First-principles data

Crystal & Symmetry & Functional & Remark & Result \\
\hline
film of tetragonal zirconium trialuminide (101) on cubic barium fluoride (110) & - & r2SCAN+rVV10 & this method failed a lab check: work of separation & ideal work of separation 0.71 J m⁻² \\
In$_{0.25}$Ga$_{0.75}$P$_{0.3125}$Sb$_{0.6875}$/indium arsenide grown on GaSb(001) & - & HSE06+SOC & - & hole barrier from In$_{0.25}$Ga$_{0.75}$P$_{0.3125}$Sb$_{0.6875}$ into InAs 0.463 eV; calculated band gap of InAs 0.263 eV \\
Sn$_2$GeSi$_9$ & P3m1, No. 156 & GFN1-xTB (tight binding) & - & frequency of the lowest Γ-point optical mode (negative values denote imaginary frequencies) 31.93 1/cm \\
SrPdCd$_4$ & P$\bar{6}$m2, No. 187 & hybrid DFT (HSE06) & - & frequency of the lowest Γ-point optical mode (negative values denote imaginary frequencies) 46.56 1/cm \\